1. SrTiGe$_{2}$O$_{7}$ in C2: DFT (r2SCAN) bulk over shear modulus 2.01, longitudinal sound speed 6.59 km/s, transverse sound speed 3.60 km/s, mean sound speed 4.02 km/s, Debye temperature 511 K, minimum lattice thermal conductivity 1.4 W/(m K)
2. Nb$_{2}$Si$_{2}$O$_{8}$(SO$_{4}$) in Cc: DFT (r2SCAN) (remark: signs depend on the cell's orientation) Pockels coefficient (r53) 0.49 pm/V, Pockels coefficient (r62) 0.45 pm/V, Pockels coefficient (r21) 0.19 pm/V, Pockels coefficient (r51) 0.02 pm/V
3. RbLiGeF$_{6}$ in P312, under biaxial strain of +3% in the (11$\bar{2}$0) plane: PBEsol0 theoretical smallest direct gap 9.287 eV, median energy of the optical transitions 19.29 eV
4. non-crystalline Si0.26C0.45N0.07H0.22 (2.226 g/cc): r²SCAN+rVV10 (remark: a learned potential made the glass) Young's modulus 151.777 GPa, mean coordination 3.599, mean bond length 1.776 Å, formation energy 0.093 eV/atom, pressure -1.042 GPa
5. Cs$_{3}$Tl$_{3}$CrBr$_{8}$ in C2/m: r²SCAN+U+rVV10 sizes of spin moments (with spin-orbit coupling, Cr) 3.62 μB, net spin moment (with spin-orbit coupling) 4.00 μB per formula unit
6. SrLaTiO$_{4}$ in Aem2: r²SCAN+U hole mass (along a) 1.1 m_e, hole mass (along b) 3.4 m_e, hole mass (along c) 15 m_e
7. Mn2Pt2O7 in Fd-3m: r²SCAN+U shear modulus 91.4 GPa, Young's modulus 235 GPa, Poisson ratio 0.29, density 8.64 g/cm³, hydrostatic bulk modulus 184 GPa, universal anisotropy index 0.24
8. Gd$_{7}$O$_{12}$ in R$\bar{3}$: DFT (r2SCAN) rms displacement along one axis at 298 K (Gd) 0.087 Å, rms displacement along one axis at 298 K (O) 0.101 Å
9. Os(0001)–litharge-structured PbO(001) interface: r²SCAN+rVV10 (remark: this method failed a lab check: a work of adhesion's change between two substrates) work of separation 1.11 J/m², work of adhesion (at most twice the metal's surface energy) 1.11 J/m², contact angle 134 degrees
10. carbonyl diazide (CON$_{6}$) in Pnma, (102) slab: r²SCAN+rVV10 surface energy 0.15 J/m2
11. Cs$_{2}$Rb$_{2}$KCuP$_{2}$ in R$\bar{3}$m: hybrid DFT (HSE06) theoretical band gap 1.40 eV
12. Sc6WTe2 in P-62m: DFT (r2SCAN) formation energy -0.59 eV/atom
13. Mg4ZrTi3O12 in P-1: rigid-ion Morse (force field) bulk modulus 183 GPa
14. ZrTiS$_{6}$ in Pm, at 300 kelvin: r²SCAN+rVV10 lattice thermal conductivity 6.8 W/(m K), isotopically pure lattice thermal conductivity 6.8 W/(m K), lattice thermal conductivity in 100 nm grains 4.6 W/(m K), lattice thermal diffusivity 3.7 mm²/s, isochoric heat capacity 1.84 MJ/(m³ K), heat capacity weighted anharmonic linewidth percent of frequency 2.7
15. TiRh$_{5}$Ga$_{4}$(110) surface in P4/mmm, 4.2 Å thick layer: HSE12s theoretical band gap 0.00 eV
16. La$_{6}$Sn$_{2}$NF in Fm$\bar{3}$m: r²SCAN+rVV10 theoretical band gap 0.00 eV
17. Y4CuPSe2 in P2/m: DFT (r2SCAN) mean Bader charge (Y) 1.72 e, mean Bader charge (Cu) -1.79 e, mean Bader charge (P) -2.05 e, mean Bader charge (Se) -1.53 e
18. YInSi$_{2}$O$_{7}$ in C2: DFT (r2SCAN) hole mass (harmonic mean over directions) 2.517 m_e, shear modulus (Hill average) 63.42 GPa, Young's modulus (Hill average) 167.2 GPa, highest zone-centre vibration of the computed cell 1087 cm⁻¹, energy of mixing from In2Si2O7 and Y2Si2O7 in the C2/m structure 5.158 meV/atom, Poisson's ratio (Hill average) 0.318
19. LaAuGe$_{3}$ in I4mm: DFT (r2SCAN) (remark: elastically unstable) density 8.63 g/cm³
20. HfZrC in C2/m: DFT (r2SCAN) electrons per atom (filled shells, Hf 5d) 2.8, band centre from the Fermi level (filled shells, Hf 5d) -2.22 eV, electrons per atom (filled shells, Zr 4d) 2.9, band centre from the Fermi level (filled shells, Zr 4d) -2.07 eV, electrons per atom (filled shells, C 2p) 3.3, band centre from the Fermi level (filled shells, C 2p) -3.29 eV
21. MnGe$_{2}$O$_{6}$ in P4$_{2}$/mnm: r²SCAN+U energy above hull 0.0 meV/atom, density 5.87 g/cm³
22. TlGaP$_{4}$O$_{12}$ in C2/m: DFT (r2SCAN) field gradient Vzz (Tl) 5.02 ×10²¹ V/m², field gradient's asymmetry (Tl) 0.70, field gradient Vzz (Ga) -3.00 ×10²¹ V/m², field gradient's asymmetry (Ga) 0.64, quadrupole coupling size (Ga) 12.4 MHz, highest NQR line (Ga) 6.61 MHz
23. cubic Li$_{2}$O(111) on top of cubic CaF$_{2}$(111): r²SCAN+rVV10 with HSE06 band edges valence offset (film less substrate) 4.43 eV, conduction offset (film less substrate) 1.60 eV
24. UAuSn in P6$_{3}$/mmc, tin-119 Mössbauer spectra: DFT (r2SCAN) isomer shift against CaSnO3 or SnO2 (Sn) 1.72 mm/s, quadrupole splitting (Sn) 0.32 mm/s, field gradient Vzz (Sn) -3.75 ×10²¹ V/m², field gradient's asymmetry (Sn) 0.31
25. Y2Pt6Al in C2/m: LDA (VWN) density of states within about 0.2 eV of the Fermi level 0.442 states/eV per atom
26. Pb(111) on Li3PO4(010) (lithiophosphate structure): r²SCAN+rVV10 with HSE06 band edges electron barrier 4.35 eV
27. Co$_{x}$Mg$_{1-x}$F$_{2}$ (x = 0.75) in P4$_{2}$/mnm, substitutionally disordered alloy: r²SCAN+U mixing energy 2.1 meV/atom, interaction parameter 0.034 eV per shared site, density 4.25 g/cm³, volume above Vegard's law 0.1 %
28. α-Ga$_{4}$GeO$_{8}$, neutral gallium vacancy, 4i site at (0.46, 0, 0.28), Ga-rich conditions: DFT (r2SCAN) unrelaxed formation energy 10.30 eV, change of net moment 1 μB
29. K$_{2}$NaPaO$_{4}$ in P2/m: DFT (r2SCAN) electron effective mass 6.50 m_e
30. Ag$_{2}$ZnSiTe$_{4}$ in I$\bar{4}$: PET-OMat-S (machine-learned potential) volume 30.7 Å³/atom
31. MoRu in Cmmm: DFT (r2SCAN) (remark: metallic, and in good metals electrons carry most of the heat) bulk over shear modulus 2.59, longitudinal sound speed 6.31 km/s, transverse sound speed 3.18 km/s, mean sound speed 3.57 km/s, Debye temperature 435 K, minimum lattice thermal conductivity 1.2 W/(m K)
32. Sr$_{2}$PtCd in R3m: DFT (r2SCAN) formation energy -0.56 eV/atom